Q: What does DFT (r2SCAN) give for hexagonal La5Si3 (P63/mcm)?
A: The hull distance is 31 meV/atom, the atomisation energy per atom is 4.85 eV atom⁻¹, the DOS at E_F is 0.69 per eV per atom, the unrenormalized Sommerfeld coefficient γ_0 is 12.96 mJ/(mol K²) and the density ρ is 5.36 g/cm3.
In experiments on La5Si3 (I4/mcm), the density is 5.828 g/cm³ (X-ray).

Task: estimate the DFT (r2SCAN) result for orthorhombic YAgIn6 (Cmmm).
Answer: hull distance 89 meV/atom, atomisation energy per atom 2.87 eV atom⁻¹, DOS at E_F 0.49 per eV per atom, unrenormalized Sommerfeld coefficient γ_0 9.28 mJ/(mol K²) and density ρ 7.47 g/cm3

Q: What does r2SCAN+rVV10 give for tetragonal MgGaAlTe4 (I-4)?
A: The vib. entropy (50 K) is 49.0 J/(mol K), the vib. entropy (100 K) is 113.4 J/(mol K), the vib. entropy (200 K) is 208.6 J/(mol K), the vib. entropy (298 K) is 272.3 J/(mol K), the vib. entropy (600 K) is 390.6 J/(mol K) and the vib. entropy (1000 K) is 478.8 J/(mol K).

Q: What does DFT (r2SCAN) give for hexagonal GdAgGe (P-62m)?
A: The hull distance is 0.0 meV/atom, the atomisation energy per atom is 4.26 eV atom⁻¹, the DOS at E_F is 0.08 per eV per atom, the unrenormalized Sommerfeld coefficient γ_0 is 0.57 mJ/(mol K²) and the density ρ is 8.86 g/cm3.